Computed values

## BaMgZnGa₂ intermetallic in I4̄m2
PBEsol results
E_f: -0.3 eV per atom

## barium iron technetium oxide Ba₃Fe₂TcO₉ in P3̄m1
r2SCAN+U results
E_f: -2.4 eV per atom

## B₅NPAs₃ in Imm2
HSE06 results
E_f: -0.1 eV per atom

## scandium titanium boride ScTi₂B₆ in P6/mmm
PET-OMat-S (machine-learned potential) results
E_f: -1.0 eV per atom

## vanadium carbide V₄C₃ in R3̄m
r2SCAN results
E_f: -0.6 eV per atom

## cesium indium antimonide Cs₃In₂Sb₃ in Cmcm
r2SCAN+rVV10 results
E_f: -0.5 eV per atom

## HfTi₃Si₂Ge₂ in Pm
r2SCAN results
E_f: -0.7 eV per atom

## Li₂HfAl₉ intermetallic in P4/mmm
r2SCAN results
E_f: -0.2 eV per atom